DFT results

r2SCAN meta-GGA gives a (100)-oriented Mg3W2Al18 surface in Fd-3m, cubic (2 Al termination above 4 Al (out of MgAl4) and 2 Al) an E_vac − EF of 4.59 eV.
r2SCAN+rVV10 predicts that amorphous In–Zn–Ga–O (22 at.% In, 16 at.% Zn, 5.2 at.% Ga and 56.8 at.% O) (remark: a learned potential made the glass) has a density (d) of 6.345 g/cm3, a Young's modulus of 104.119 GPa, an average number of nearest neighbors per cation of 5.008, a mean nearest-neighbour bond distance of 2.082 Å and a formation energy of -1.727 eV/atom.
r2SCAN meta-GGA gives NdCo9Si4 in I4/mcm, tetragonal a volume per atom of 12.2 Å^3/atom.
r2SCAN+rVV10 predicts that CrSb3S8 in R-3m, rhombohedral has a net magnetic moment μ of 0.16 μB/atom.
a dielectric-dependent hybrid + spin-orbit coupling gives the interface of Ag0.5K0.5NbO3 with LaSc0.75Ga0.25O3 on a (001) Ag0.5K0.5NbO3 substrate a valence band offset Ev(first layer) − Ev(second layer) of 0.418 eV, a calculated energy gap of the first layer of 2.731 eV and a calculated energy gap of the second layer of 6.409 eV.
LAK predicts that TiMo2AlC2 in P6_3/mmc, hexagonal has a D(E) averaged from about 0.4 eV below to about 0.4 eV above EF of 0.439 states/eV per atom.
r2SCAN+rVV10 predicts that AlSiTe in R-3m has a theoretical density of 3.73 g/cm3, an energy relative to the most stable decomposition products of 0 meV/atom and a cohesive energy of the solid of 3.98 eV/atom.
HSE06 hybrid DFT gives LiO2 in Pbca, orthorhombic a calculated smallest direct band-gap energy Eg,dir of 2.27 eV.
r2SCAN meta-GGA gives Cs2KYbF6 in Fm-3m, cubic a Vzz(Cs) of 0.069 ×10²¹ V/m², a η of the EFG at Cs of 0.00, a magnitude of CQ(Cs) of 0.0057 MHz, a Cs NQR frequency ν_NQR (highest line) of 0.0012 MHz, a Vzz(K) of -0.124 ×10²¹ V/m² and a η of the EFG at K of 0.00.
r2SCAN shifted to the HSE06 gap gives TlVPS5 in C2/m, monoclinic a refractive index (589 nm, 27° from c) of 2.53, a real part of the refractive index for E ∥ b at 589 nm of 2.76 and a refractive index at 589 nm for light polarized at 38° to a of 2.83.
r2SCAN+rVV10 gives HfPtSi in P63mc a formation enthalpy of -1.09 eV/atom.
TM gives HgMg5Se4Te2 in P3m1, trigonal a volume per atom of 28.7 Å^3/atom.